Computed values

| Compound | Symmetry | Theory | Absorption cross section per unit volume of a small sphere in water from 400 to 700 nm [μm²/μm³] | Absorption cross section per unit volume of a small sphere in water from 700 to 1350 nm [μm²/μm³] |
|---|---|---|---|---|
| La2Rh2PtSi3 | Amm2, #38 | r2SCAN | 17 | 6.1 |